DFT results

compound	space group	system	method	remark	result
CaAg2Sn3	Immm	-	r²SCAN	-	ratio of absorption cross-section to particle volume for a small sphere suspended in water at wavelengths of 400 to 700 nm 16 μm²/μm³; ratio of absorption cross-section to particle volume for a small sphere suspended in water at wavelengths of 700 to 1350 nm 3.0 μm²/μm³
La3Ir2O	C2/c	193Ir Mössbauer spectrum	r²SCAN	-	Ir isomer shift relative to Ir metal 2.62 mm/s
KMgBr2Cl	P21/m	-	r2SCAN+rVV10	-	m_h* (19° from c) 2.5 mₑ; hole effective mass along the b axis 5.0 mₑ; effective mass of holes at 19° to the bc-plane normal 9.4 mₑ
Ba10NiTi8NbO30	I4/mmm	-	r2SCAN+U	-	bulk modulus (K) 134 GPa
Ba5Sr2Ca5	C2/m	-	r²SCAN	-	Ba 5d PDOS at E_F (states/eV/Ba atom) 0.98; Sr 4d PDOS at E_F (states/eV/Sr atom) 0.71; Ca 3d PDOS at E_F (states/eV/Ca atom) 0.47
SrSnO3/KNbO3 on SrSnO3(001)	-	-	a dielectric-dependent hybrid with spin–orbit coupling	this method failed a lab check: barrier for electrons	conduction band offset E_c(second layer) − E_c(first layer) -0.751 eV
CsRbIrF6	P312	-	r²SCAN	-	magnetisation μ_0M 0.056 T
Sr2RhPdSn4	Amm2	-	r²SCAN	-	Rh 4d PDOS per atom integrated over occupied states 8.6; band center ε_4d − E_F of occupied Rh states -2.31 eV; Pd 4d PDOS per atom integrated over occupied states 9.4; band center ε_4d − E_F of occupied Pd states -3.47 eV; Sn 5s PDOS per atom integrated over occupied states 1.5; band center ε_5s − E_F of occupied Sn states -7.37 eV
YAlGe	Cmcm	-	r²SCAN	-	bulk resistivity at room temperature 18.0 μΩ·cm
ordered In0.25Al0.75BO3	R32	-	r²SCAN	-	bandgap pressure coefficient α_P 42.8 meV/GPa; calculated change in band gap per unit volumetric strain -8.54 eV; calculated change in the smallest direct energy gap per unit volumetric strain -8.02 eV; bulk modulus (K) 200 GPa
HfO2 covered by crystalline MoWN2	-	-	r2SCAN with HSE06 band edges	a learned potential made the glass; doubtful	hole injection barrier 3.601 eV
SrNb2O4	Pbcm	-	r²SCAN	-	bulk modulus 160 GPa
MgCr3(SO4)6	P1	-	r2SCAN+U	-	magnetisation μ_0M 0.21 T
amorphous Zr56Hf37La7 oxynitride with 35% N	-	-	r2SCAN+rVV10	a learned potential made the glass	k_min(300 K) in the Cahill-Pohl model 0.94 W/m·K; high-temperature minimum thermal conductivity (Cahill model) 1.1 W/m·K; longitudinal acoustic velocity 5.25 km/s; transverse speed of sound 2.73 km/s
ordered K0.5Li0.5NbO3	R3	-	GGA-PBEsol	doubtful: the cell and its end members may not have kept one structure	mixing enthalpy with respect to R3c LiNbO3 and R3c KNbO3 50.85 meV/atom
Ca4BiNSe	Cmcm	-	r2SCAN shifted to the HSE06 gap with spin–orbit coupling	-	refractive index n_a at 589 nm 3.15; refractive index n_b at 589 nm 3.02; refractive index n in the crystallographic c direction at λ = 589 nm 3.12